Simulation summary

Q: What does r2SCAN+rVV10 give for SrSbS3 (C2/m)?
A: The electron effective mass is 0.16 m_0.

Q: What does r2SCAN+rVV10 give for TlSmGeBr6 (P312)?
A: The electron effective mass is 1.30 m_0.

Task: estimate the r²SCAN result for Sr2In2Se5 (Ima2).
Answer: electron effective mass 0.28 m_0

Q: What does rev-vdW-DF2 give for GeAlSbSe (P3m1)?
A: The electron effective mass is 0.12 m_0.

Q: What does TASK give for ordered Mg0.5Cd0.5O (I-42d)?
A: The electron effective mass is 0.34 m_0.

Q: What does r²SCAN give for In2B2N3P (Imm2)?
A: The electron effective mass is 0.19 m_0.

Task: estimate the r2SCAN+rVV10 result for NiSiSe3 (C2/m).
Answer: electron effective mass 0.59 m_0

Task: estimate the HSE06+D3 result for sulfur(IV) oxide (SO2) (Aea2) (+2% uniaxial deformation along [010]).
Answer: electron effective mass 2.85 m_0

Task: estimate the r²SCAN result for SrCrO4 (I41/amd).
Answer: electron effective mass 1.60 m_0

Task: estimate the GGA-PBEsol result for ordered Mg0.25Zn0.75Se (Pm).
Answer: electron effective mass 0.11 m_0

Task: estimate the BEEF-vdW result for Hf4SnS6Se4 (P3m1).
Answer: electron effective mass 0.57 m_0

Q: What does r2SCAN+rVV10 give for PtS2Cl2 (C2/m)?
A: The electron effective mass is 0.99 m_0.